When Fe2CeBr8 in C2/m is calculated with r²SCAN+U+rVV10 shifted to the HSE06 gap, the refractive index at 589 nm (at 22° from c) is 1.85, the refractive index at 589 nm (along b) is 2.03 and the refractive index at 589 nm (at 23° from a) is 2.06.
We ran r²SCAN shifted to the HSE06 gap on Cu2CmO4 in I41/a and found that its refractive index at 589 nm (across c) is 3.07 and its refractive index at 589 nm (along c) is 4.21.